Calculated properties

crystal  space group  system  method  remark  result
Bi₃WO₇  No. 1  -  r2SCAN+U  -  crystal density 9.36 g/cm³
K2Cu2PdCl6  C2/m  -  r2SCAN+rVV10  -  mean Bader effective charge Q_B of K 0.87 e; mean Bader effective charge Q_B of Cu 0.64 e; mean Bader effective charge Q_B of Pd 0.58 e; mean Bader effective charge Q_B of Cl -0.60 e
P213 RhSi(110) on Pm-3m KTaO3(110)  -  -  r2SCAN+rVV10  -  minimum atom–atom distance between film and substrate 1.65 Å; interfacial dipole 1.21 eV
Ti₄CN₂  No. 139  -  r2SCAN+SOC  -  E_form -1.48 eV atom⁻¹
Ba₂Ag₂S₂Se  No. 12  -  SevenNet-l3i5 (machine-learned potential)  -  minimum optical phonon frequency ω_min at the Γ point (imaginary modes negative) 46.49 cm^-1
EuI₃O₉  No. 14  -  DFT (r2SCAN)  -  density of states effective mass for electrons 11 m_e; effective conduction band density of states (300 K) 9.3e+20 cm⁻³; separation between the lowest conduction band and the next one of the same spin 0.00 eV; opposite-spin CB edge relative to the overall CB minimum 3.46 eV; effective hole mass 4.8 m_e; valence-band density-of-states effective mass 2.7 m_e
ordered In₀.₅Al₀.₅Sb  No. 122  temperature: 600, bands: hse06, carriers: holes, doping: 19  AMSET without the carriers' screening of phonons (r2SCAN's bands fitted to HSE06's, with spin-orbit coupling)  -  hole mobility at 600 K (AMSET) 149 cm² V⁻¹ s⁻¹; hole drift mobility along the second-best axis at T = 600 K from AMSET 147 cm² V⁻¹ s⁻¹; POP share of the total hole scattering rate at 600 K (pure crystal) 85 %; 1/τ_POP (holes, pure crystal, 600 K) 26.8 per ps; AMSET carrier mobility at a p-type doping level of 10¹⁹ cm⁻³ and T = 600 K 102 cm² V⁻¹ s⁻¹; AMSET electrical conductivity at 600 K for a hole concentration of 10¹⁹ cm⁻³ 164 S/cm
Hf3VFe8  R3m  -  DFT (r2SCAN)  -  C11 283 GPa; C12 93.7 GPa; C13 77.7 GPa; C33 298 GPa; C44 84.4 GPa; C14 -16.2 GPa
BaMgS₂  No. 62  -  r2SCAN+rVV10  -  E_form -2.05 eV atom⁻¹
SrLaCu₄  No. 47  -  DFT (r2SCAN)  -  density of states at the Fermi level 0.65 per eV per atom
EuCo₉Si₂  No. 141  -  DFT (r2SCAN)  -  principal EFG component V_zz at the Eu site 1.49 ×10²¹ V/m²; EFG asymmetry parameter η at the Eu site 0.00; modulus of the europium nuclear quadrupole coupling e²Qq/h 32.5 MHz; highest zero-field quadrupole resonance frequency of the Eu nuclei 9.76 MHz; principal EFG component V_zz at the Si site 2.29 ×10²¹ V/m²; EFG asymmetry parameter η at the Si site 0.42
CoBO₃  No. 167  Si_B defect  r2SCAN with HSE06 band edges  -  E(1+/0) - E_VBM 1.54 eV; E_CBM - E(1+/0) 1.72 eV
TiAl₄C₄  No. 164  -  DFT (r2SCAN)  -  crystal density 3.38 g/cm³; formation energy ΔE_cp relative to the most competing phases 64 meV atom⁻¹; atomization energy per atom 5.83 eV atom⁻¹; density of states at the Fermi energy 0.16 per eV per atom
Ir₃Ge₇(110)  No. 229  top layer Ge, then IrGe₂  DFT (r2SCAN)  -  workfunction 4.59 eV
CeNiAlSn3  Cmcm  -  hybrid DFT (HSE06)  -  computed bandgap energy 0.00 eV
ruthenium monoboride  No. 194  -  DFT (r2SCAN)  -  colour parameter L* 73; CIE 1976 a* coordinate -2; CIE b* -6; CIELAB chroma 6
Ni₂Si₃  No. 194  -  DFT (r2SCAN)  -  ħω_p (intraband, unscreened) 6.41 eV; lowest of the three principal unscreened plasma energies 5.26 eV; lowest plasmon excitation energy 20.00 eV; α_s (opaque sample) 41 %; luminous transmittance of a 10 nm thick film 35 %; spectral width of the hyperbolic regime 0.00 eV
LiMgPdSn-type MnFeCoGe  -  -  DFT (r2SCAN)  -  crystal density 8.82 g/cm³
LiCuO  No. 139  C_O defect, in the growth that favours it most  r2SCAN with HSE06 band edges  -  E_form at the VBM (q = +2) 8.53 eV; E_form at the VBM (q = +1) 7.85 eV; E_form at the VBM (q = 0) 7.55 eV; E_form at the VBM (q = -1) 8.83 eV; E_form at the VBM (q = -2) 11.33 eV
R-3m MoB2(01-12) on I41/amd LuVO4(100)  -  -  r2SCAN+rVV10  this method failed a lab check: work of separation  ideal work of separation (W_sep) 1.76 J/m²
amorphous Sb₄TeS₅  -  -  r2SCAN+rVV10  a learned potential made the glass  specific heat capacity in the harmonic approximation at 500 K 0.314 kJ/(kg K); specific heat capacity in the harmonic approximation at 600 K 0.317 kJ/(kg K)
arsenic trioxide  No. 4  2D sheet, 2 layers  r2SCAN+D3(BJ)-ATM  -  energy of cleavage 0.25 J/m²
Ti₅Ru₄Ga(110)  No. 123  4.3 Å film  DFT (PBEsol)  -  γ_surf 2.36 J/m²
HfRh5In4  P4/mmm  -  DFT (r2SCAN)  -  E_form -0.64 eV atom⁻¹
stannite-type CuZn₂InSe₄  -  Li_Zn defect, in the growth that favours it most  r2SCAN with HSE06 band edges  -  E_form at the VBM (q = 0) 0.85 eV; E_form at the VBM (q = -1) 0.91 eV
SrMg₂AuSi  No. 107  -  DFT (r2SCAN)  metallic, and in good metals electrons carry most of the heat  ratio of bulk to shear moduli (K/G) 1.73; P-wave velocity V_P 4.47 km s⁻¹; transverse elastic wave velocity v_t 2.55 km s⁻¹; mean sound velocity v_m 2.84 km s⁻¹; Θ_D 297 K; κ_L,min 0.66 W/m·K
MoFe2P12  Pbcn  Mo vacancy  hybrid DFT (HSE06)  further charges may be stable  E(0/1-) - E_VBM 0.46 eV; E_CBM - E(0/1-) 0.18 eV
diamond (carbon)  -  Na_C defect, in the growth that favours it most  r2SCAN with HSE06 band edges  -  formation energy with the Fermi level at midgap 13.04 eV
C₁₈H₁₀Cl₂N₂O₄  No. 14  -  r2SCAN+rVV10 shifted to the HSE06 gap  -  refractive index n_b at 589 nm 1.95; 589 nm refractive index along an indicatrix axis inclined at 32° to a 2.24; index of refraction at 589 nm for light polarized 56° from the c-axis 2.58
MnCu3  I4/mmm  -  DFT (r2SCAN)  -  modulus of rigidity (G) 57.4 GPa; Young's modulus E 151 GPa; transverse contraction ratio 0.32; crystal density 8.32 g/cm³; bulk modulus B 140 GPa; universal anisotropy 2.0
BaNi₅As₂  No. 71  -  DFT (r2SCAN)  -  electron occupation of the 5p subshell per barium atom 6.0; band center ε_5p − E_F of occupied Ba states -13.09 eV; electron occupation of the 3d subshell per nickel atom 8.9; band center ε_3d − E_F of occupied Ni states -1.83 eV; electron occupation of the 4s subshell per arsenic atom 1.7; band center ε_4s − E_F of occupied As states -12.36 eV
K₂SeCl₄  No. 139  -  r2SCAN+rVV10  -  E_hull 35 meV atom⁻¹; atomization energy per atom 2.90 eV atom⁻¹; crystal density 2.47 g/cm³